DFT results

Compound & Space group & Theory & Remark & Result \\
\hline
Rb2InBiCl6 & R3 & SevenNet-l3i5 (machine-learned potential) & - & cell volume (hexagonal axes) 1074 Å³; number of formula units Z 3 \\
AlB3As4 & Imm2 & GFN1-xTB (tight binding) & doubtful: it relaxed to a cell whose proportions differ from the given one's by over 8% & cell volume 266.8 Å³; number of atoms in the cell 16; volume per atom 16.67 Å³ \\
Nb3Ru2Al & P4/mmm & DFT-PBEsol & - & cell volume (Z = 1) 95.69 Å³ \\
CsZnAs & Cmcm & MACE-MPA-0 (machine-learned potential) & - & cell volume 384.8 Å³; number of formula units Z 4 \\
TiPt2In & Fm-3m & DFT (LDA) & - & cell volume (16 atoms) 255.2 Å³; volume per atom 15.95 Å³ \\
TlIn2Cl3 & C2/m & vdW-DF-cx & - & cell volume (24 atoms) 684.2 Å³; volume per atom 28.51 Å³ \\
KIrCl2F4 & C2/c & DFT (r2SCAN) & - & cell volume (32 atoms) 621.8 Å³ \\
(C2H5ON)(As4O6) & P-1 & r2SCAN+D4 & - & cell volume 526.7 Å³; number of atoms in the cell 38 \\